Computed values

Compound, Space group, Method, Remark, Result
Ta₂Co₃Cu, "R3̄m, rhombohedral", mBEEF, -, "conventional cell volume (hexagonal axes, 18 atoms) 221.4 Å³"
GeSi₃C₃Sn, "P3m1, trigonal", rVV10, -, conventional cell volume 117.1 Å³; number of formula units Z 1
ReTeS, "F4̄3m, cubic", r²SCAN+rVV10, -, cell volume (Z = 16) 1024 Å³
thortveitite (Sc₂Si₂O₇), "C2/m, monoclinic", rigid-ion Morse (force field), -, unit cell volume 256.5 Å³; number of atoms in the cell 22
NdAgNi₆O₈, "R3̄, rhombohedral", PBE+U, -, "volume of the conventional unit cell (hexagonal axes, 48 atoms) 568.3 Å³"
CaHf4N6, C2/m, r2SCAN meta-GGA, -, unit-cell volume (22 atoms) 286.0 Å³; volume per atom 13.00 Å³
LuTaO4, P1, DFT (PBE), -, unit cell volume (24 atoms) 310.1 Å³
CaMnFeP2, I-4m2, WC, -, unit cell volume 142.3 Å³; number of formula units Z 2; volume per atom 14.23 Å³
ZrCoAuIn, P4mm, DFT (PBE), -, unit-cell volume 72.68 Å³; number of atoms in the cell 4
Cd4SnS5, I4/mmm, rev-vdW-DF2, -, unit cell volume 435.4 Å³; number of atoms in the cell 20
TlLuMg₃S₅, "P2/m, monoclinic", r²SCAN+rVV10, -, unit cell volume (20 atoms) 406.4 Å³
Sc₄CSe₃, "Cmmm, orthorhombic", r2SCAN meta-GGA, -, cell volume V (Z = 2) 295.4 Å³
Ba₃Sr₂CaPd₃Ag₃, "C2, monoclinic", DFT (PBEsol), -, unit cell volume 697.5 Å³; number of atoms in the cell 24
Pd₂GeSi, "Pmc2₁, orthorhombic", MACE-MPA-0 (machine-learned potential), -, unit-cell volume 124.2 Å³; number of formula units Z 2
KAuS, "Ccc2, orthorhombic", HSEsol, -, unit cell volume 1343 Å³; number of formula units Z 16; volume per atom 27.98 Å³
Zn3NiS5, Pmn21, r²SCAN+rVV10, -, cell volume V 1304 Å³; number of atoms in the cell 72
YLuTa₂O₈, "P2, monoclinic", MACE-MPA-0+D3(BJ) (machine-learned potential), -, unit-cell volume (12 atoms) 145.4 Å³
ZrVSn, "P4/nmm, tetragonal", HISS+SOC, -, cell volume V 114.9 Å³; number of atoms in the cell 6
Au₄Ag₄Si, "I4/mmm, tetragonal", HSE06 hybrid DFT, doubtful: it relaxed to a cell whose proportions differ from the given one's by over 8%, cell volume 310.1 Å³; number of formula units Z 2; volume per atom 17.23 Å³
SrCa₂Ag, "P4/mmm, tetragonal", r2SCAN meta-GGA, -, cell volume 145.2 Å³; number of formula units Z 1
CaFeF6, R-3, SOGGA11, doubtful, volume of the unit cell (hexagonal axes) 400.3 Å³; number of formula units Z 3; volume per atom 16.68 Å³
Cs₂CuBeF₆, "P2₁/m, monoclinic", r2SCAN meta-GGA, -, unit-cell volume (Z = 2) 401.2 Å³
cubic K₂SnCl₆, -, r²SCAN+rVV10, -, unit cell volume (36 atoms) 965.2 Å³
rhombohedral GeTe, -, rev-vdW-DF2, -, "unit cell volume (hexagonal axes, 6 atoms) 165.1 Å³"
KAu2As, R-3m, HSEsol, -, "conventional cell volume (hexagonal axes, 24 atoms) 797.3 Å³"
GaAlNP, "P3m1, trigonal", PET-OMat-S (machine-learned potential), -, unit-cell volume 61.75 Å³; number of atoms in the cell 4
BiSbSe₂Te, "R3m, rhombohedral", PBE+D3(BJ), -, "volume of the conventional unit cell (hexagonal axes, 15 atoms) 433.5 Å³"
Hg₆Ta₃Pd₂S₆, "P321, trigonal", r2SCAN meta-GGA, -, unit cell volume 346.5 Å³; number of atoms in the cell 17
Ca₂HfZr₃Ir₄, "C222, orthorhombic", DFT-LDA, -, cell volume V 423.8 Å³; number of formula units Z 2; volume per atom 21.19 Å³
GeSi₂N₄, "Pm, monoclinic", GFN1-xTB (tight binding), -, volume of the conventional unit cell 165.1 Å³; number of atoms in the cell 14; volume per atom 11.80 Å³
CaPbTe₂, "P4/mmm, tetragonal", optB88-vdW, -, volume of the conventional unit cell (4 atoms) 136.1 Å³
Hf2Zn3Si, Fmmm, r2SCAN meta-GGA, -, conventional cell volume 771.6 Å³; number of atoms in the cell 48